DFT results

1. triclinic Cu₂CdGeSe₂S₂ (P1, no. 1): PET-OMat-S (machine-learned potential) cell volume 176.6 Å³, number of atoms in the cell 8, volume per atom 22.08 Å³
2. tetragonal SrAu₂Si₂ (I4/mmm, no. 139): r2SCAN meta-GGA cell volume (Z = 2) 206.4 Å³
3. orthorhombic Ba₃(CN₂)₂ (Immm, no. 71): r2SCAN meta-GGA cell volume (18 atoms) 344.2 Å³, volume per atom 19.12 Å³
4. Mg7Al2O10 (C2/m): r2SCANh cell volume (Z = 8) 1398 Å³
5. orthorhombic CsAuHgTe₂ (Cmme, no. 67): r2SCAN meta-GGA cell volume (20 atoms) 759.5 Å³
6. tetragonal Sc₅Ag₄Cd (P4/mmm, no. 123): PET-MAD-S 1.6 (machine-learned potential) cell volume (Z = 1) 204.0 Å³
7. tetragonal CaCuN (P4₂/mmc, no. 131): r2SCAN meta-GGA cell volume (6 atoms) 90.66 Å³
8. Zn3CdSe4 (Cm): GGA-PBEsol cell volume 380.8 Å³, number of atoms in the cell 16, volume per atom 23.80 Å³
9. rhombohedral BiAlO₃ (R3̄, no. 148): GGA-PBEsol (remark: doubtful) cell volume (hexagonal axes, 30 atoms) 423.8 Å³, volume per atom 14.13 Å³
10. monoclinic CsAuTe₂Se (C2/c, no. 15): r2SCAN+D4+SOC cell volume (20 atoms) 730.2 Å³, volume per atom 36.51 Å³
11. rhombohedral SnSi₃₇ (R3, no. 146): r2SCAN meta-GGA cell volume (hexagonal axes) 2335 Å³, number of atoms in the cell 114, volume per atom 20.48 Å³
12. tetragonal CaIr₂Ga₂ (P4/mbm, no. 127): rMS-RPBEl cell volume (Z = 2) 162.8 Å³